{"compound": "MgMoSn4", "space_group": "I4/mcm", "method": "DFT (r2SCAN)", "elastic shear modulus [GPa]": 39.3, "elastic modulus (E) [GPa]": 99.8, "Poisson's ratio (μ)": 0.27, "volumetric mass density [g/cm³]": 7.20, "incompressibility K [GPa]": 72.8, "A_U": 1.2}
{"compound": "Ca3Bi2Te6", "space_group": "R-3m", "method": "DFT (r2SCAN)", "elastic shear modulus [GPa]": 17, "elastic modulus (E) [GPa]": 41}
{"compound": "CuCdO2", "space_group": "I41/amd", "method": "DFT (r2SCAN)", "elastic shear modulus [GPa]": 49, "elastic modulus (E) [GPa]": 131}
{"compound": "Mg3Pd5", "space_group": "Cmmm", "method": "DFT (r2SCAN)", "elastic shear modulus [GPa]": 43.6, "elastic modulus (E) [GPa]": 117, "Poisson's ratio (μ)": 0.34, "volumetric mass density [g/cm³]": 8.16, "incompressibility K [GPa]": 123, "A_U": 2.3}
{"compound": "C13H13N3OS", "space_group": "P21", "method": "r2SCAN+rVV10", "elastic shear modulus [GPa]": 5.3, "elastic modulus (E) [GPa]": 14.4, "Poisson's ratio (μ)": 0.36, "volumetric mass density [g/cm³]": 1.50, "incompressibility K [GPa]": 16.9, "A_U": 7.6}
{"compound": "MnFePt2", "space_group": "P4/mmm", "method": "DFT (r2SCAN)", "elastic shear modulus [GPa]": 94.5, "elastic modulus (E) [GPa]": 244, "Poisson's ratio (μ)": 0.29, "volumetric mass density [g/cm³]": 14.6, "incompressibility K [GPa]": 196, "A_U": 0.50}
{"compound": "BAsO3", "space_group": "P21/c", "method": "r2SCAN+rVV10", "elastic shear modulus [GPa]": 17.2, "elastic modulus (E) [GPa]": 42.1, "Poisson's ratio (μ)": 0.23, "volumetric mass density [g/cm³]": 3.56, "incompressibility K [GPa]": 24.6, "A_U": 4.6}
{"compound": "GaTaO4", "space_group": "Cmmm", "method": "DFT (r2SCAN)", "elastic shear modulus [GPa]": 110, "elastic modulus (E) [GPa]": 283, "Poisson's ratio (μ)": 0.28, "volumetric mass density [g/cm³]": 8.01, "incompressibility K [GPa]": 206, "A_U": 1.8}
{"compound": "BaCuZn4", "space_group": "C2/m", "method": "DFT (r2SCAN)", "elastic shear modulus [GPa]": 13.5, "elastic modulus (E) [GPa]": 36.7, "Poisson's ratio (μ)": 0.35, "volumetric mass density [g/cm³]": 6.29, "incompressibility K [GPa]": 34.8}
{"compound": "LaYN2", "space_group": "P4/nmm", "method": "r2SCAN+rVV10", "elastic shear modulus [GPa]": 73, "elastic modulus (E) [GPa]": 185}
{"compound": "VO2F·H2O", "space_group": "Pc", "method": "r2SCAN+rVV10", "elastic shear modulus [GPa]": 25.1, "elastic modulus (E) [GPa]": 63.1}
{"compound": "Li3Pd2Ga4", "space_group": "P-3m1", "method": "DFT (r2SCAN)", "elastic shear modulus [GPa]": 35, "elastic modulus (E) [GPa]": 92}
{"compound": "U2OsGa3", "space_group": "P63/mmc", "method": "DFT (r2SCAN)", "elastic shear modulus [GPa]": 67, "elastic modulus (E) [GPa]": 169}
{"compound": "BaAuIn4", "space_group": "Cmcm", "method": "DFT (r2SCAN)", "elastic shear modulus [GPa]": 24.0, "elastic modulus (E) [GPa]": 61.8, "Poisson's ratio (μ)": 0.28, "volumetric mass density [g/cm³]": 8.16, "incompressibility K [GPa]": 47.4, "A_U": 0.64}
{"compound": "NiAl2", "space_group": "P-62m", "method": "DFT (r2SCAN)", "elastic shear modulus [GPa]": 59, "elastic modulus (E) [GPa]": 155}
{"compound": "δ-Ni2Al3", "space_group": "P-3m1", "method": "DFT (r2SCAN)", "elastic shear modulus [GPa]": 100, "elastic modulus (E) [GPa]": 244, "measured": "Young's modulus = 224 GPa"}
{"compound": "Nb5Mn4P4", "space_group": "I4/m", "method": "DFT (r2SCAN)", "elastic shear modulus [GPa]": 114, "elastic modulus (E) [GPa]": 284, "Poisson's ratio (μ)": 0.25, "volumetric mass density [g/cm³]": 7.49, "incompressibility K [GPa]": 186, "A_U": 0.30}
{"compound": "Ti2Ge", "space_group": "I4/mcm", "method": "DFT (r2SCAN)", "elastic shear modulus [GPa]": 99.8, "elastic modulus (E) [GPa]": 242, "Poisson's ratio (μ)": 0.21, "volumetric mass density [g/cm³]": 5.77, "incompressibility K [GPa]": 139, "A_U": 0.14}
{"compound": "Sr2TeS", "space_group": "P63/mmc", "method": "r2SCAN+rVV10", "elastic shear modulus [GPa]": 28.2, "elastic modulus (E) [GPa]": 69.8, "Poisson's ratio (μ)": 0.24, "volumetric mass density [g/cm³]": 4.34, "incompressibility K [GPa]": 44.1, "A_U": 0.17}
{"compound": "IrAu8", "space_group": "I4/mmm", "method": "DFT (r2SCAN)", "elastic shear modulus [GPa]": 17.1, "elastic modulus (E) [GPa]": 49.6, "Poisson's ratio (μ)": 0.45, "volumetric mass density [g/cm³]": 19.1, "incompressibility K [GPa]": 170, "A_U": 1.9}
{"compound": "α-oxalic acid (C2H2O4)", "method": "r2SCAN+rVV10", "elastic shear modulus [GPa]": 18.1, "elastic modulus (E) [GPa]": 43.2, "Poisson's ratio (μ)": 0.19, "volumetric mass density [g/cm³]": 2.08, "incompressibility K [GPa]": 23.3, "A_U": 1.6}
{"compound": "Ti3Ru4Si", "space_group": "R-3m", "method": "DFT (r2SCAN)", "elastic shear modulus [GPa]": 132, "elastic modulus (E) [GPa]": 337}
{"compound": "K3SbSe4", "space_group": "R3c", "method": "r2SCAN+rVV10", "elastic shear modulus [GPa]": 6, "elastic modulus (E) [GPa]": 16}
{"compound": "Ti3WC4", "space_group": "P63/mmc", "method": "DFT (PBEsol)", "elastic shear modulus [GPa]": 217, "elastic modulus (E) [GPa]": 526}